With HSE06 hybrid DFT, we obtain for YLuZr6Cu4 [I4mm] an atomic volume of 20.5 Å3/atom.
Calculations on NaNd2CuS4 [Cmcm] with r2SCAN meta-GGA yield a VB1–VB2 splitting of 0.03 eV.
With r2SCAN meta-GGA, we obtain for Fe3RhAl4 [P4/mmm] a 3d orbital population per Fe atom (occupied states) of 6.9, a Fe 3d-band center vs. E_F (occupied states) of -2.39 eV, a 4d orbital population per Rh atom (occupied states) of 8.5, a Rh 4d-band center vs. E_F (occupied states) of -3.27 eV, a 3p orbital population per Al atom (occupied states) of 2.3 and an Al 3p-band center vs. E_F (occupied states) of -4.17 eV.
With r2SCAN meta-GGA, we obtain for V2Nb2CN [P3m1] a lowest zone-center optical phonon frequency (negative if imaginary) of 81.20 cm⁻¹.
With r2SCAN meta-GGA, we obtain for NiAu14In [Amm2] an atomic volume of 17.3 Å3/atom.
With HSE06 hybrid DFT, we obtain for SrY4Si3O13 [P63] a calculated E_gap of 6.50 eV.
Calculations on Sc3Ni2Ir [P-3m1] with r2SCAN meta-GGA yield a NN Sc–Ni separation of 2.72 Å and a NN Sc–Ir separation of 2.75 Å.
Calculations on Rb3Sr2CaCl9 [P-3m1] with r²SCAN+rVV10 yield an average QTAIM charge of Rb of 0.91 e, an average QTAIM charge of Sr of 1.60 e, an average QTAIM charge of Ca of 1.58 e and an average QTAIM charge of Cl of -0.84 e.
Calculations on a neutral N-site vacancy (V_N) in Sr3P3N7 [P2/c] (4g (0.33, 0.01, 0.1), nitrogen-rich growth) with r2SCAN meta-GGA yield an E_f of 3.75 eV.
Calculations on YIn2 [Imma] with r2SCAN meta-GGA yield a worst-axis resistivity scaling figure of merit ρ_0 × λ of 20.4 ×10⁻¹⁶ Ω m².
With r2SCAN meta-GGA, we obtain for NdPtGa [Pnma] (remark: metallic, and in good metals electrons carry most of the heat) a K/G of 3.75, a longitudinal sound velocity of 3.70 km/s, a v_t of 1.64 km/s, a mean acoustic wave velocity of 1.85 km/s, a Debye temperature (Θ_D) of 200 K and a κ_L,min of 0.51 W/(m K).
With r²SCAN+U, we obtain for La5Mg2Mn3O15 [P-1] an electron density-of-states effective mass of 3.3 m_0, a conduction-band effective DOS at 300 K of 1.5e+20 cm⁻³, a separation between the lowest conduction band and the next one of the same spin of 0.25 eV, an effective mass (holes) of 0.81 m_0, a m*_DOS,h of 2.5 m_0 and a N_V (300 K) of 9.9e+19 cm⁻³.
Calculations on Ti4PtC2 [Cmcm] with r2SCAN meta-GGA yield a ⟨V_Bader⟩(Ti) of 9.6 Å3, a ⟨V_Bader⟩(Pt) of 25.5 Å3 and a ⟨V_Bader⟩(C) of 13.8 Å3.
With r2SCAN meta-GGA, we obtain for BaScIn [P4/nmm] a NN Sc–In separation of 2.99 Å and a NN Ba–In separation of 3.63 Å.
Calculations on electrons in Ba4BiPO [I4mm] with HSE06 with spin–orbit coupling yield a Seebeck coefficient (1e+18 cm⁻³ doping, 900 K) of -369 uV/K, a Seebeck coefficient (1e+19 cm⁻³ doping, 900 K) of -309 uV/K and a Seebeck coefficient (1e+20 cm⁻³ doping, 900 K) of -144 uV/K.
In experiments on Fe3Co (phase not stated), the saturation moment per atom is 2.5 μB (approximate peak value of Fe-Co alloys near this composition). Calculations on Fe3Co [P2/m] with PBEsol+SOC yield a total magnetic moment per atom of 2.29 μB per atom.